Formula & Space group & Method & Result \\
\hline
Ag2ZnGeTe4 & I-4 & HSE06 & unit cell volume 492.5 Å³; number of atoms in the cell 16; volume per atom 30.78 Å³ \\
zinc chromate(VI) & I-4 & r2SCAN+U & unit cell volume (12 atoms) 226.7 Å³ \\
Cs2HBr3Cl2 & C2/m & r²SCAN & unit cell volume (Z = 2) 565.4 Å³; volume per atom 35.34 Å³ \\
Sc5Y3N8 & R-3m & PET-MAD-S 1.6 (machine-learned potential) & unit cell volume (hexagonal axes) 602.0 Å³; number of atoms in the cell 48; volume per atom 12.54 Å³ \\
Ga2Al2CO4 & Cc & MACE-MPA-0 (machine-learned potential) & unit cell volume 476.3 Å³; number of atoms in the cell 36; volume per atom 13.23 Å³ \\
tellurium(II) oxide & P21 & r2SCAN+rVV10 & unit cell volume 1001 Å³; number of atoms in the cell 48; volume per atom 20.86 Å³ \\
D022 TaAl3 & I4/mmm & r²SCAN & unit cell volume (8 atoms) 125.0 Å³; volume per atom 15.62 Å³ \\
dilanthanum triselenide & R-3c & AM05 & unit cell volume (hexagonal axes, Z = 6) 980.1 Å³ \\
Sn2YLa & P4/mmm & rMS-RPBEl & unit cell volume 114.3 Å³; number of formula units Z 1 \\
ZnMg15Ge16Sb31P & P1 & HSEsol & unit cell volume 1925 Å³; number of formula units Z 1 \\
Cu5Ni & C2/m & GGA-PBEsol & unit cell volume (Z = 2) 133.4 Å³; volume per atom 11.11 Å³ \\
BaFr2Cl4 & I4/mmm & r²SCAN & unit cell volume 634.7 Å³; number of atoms in the cell 14 \\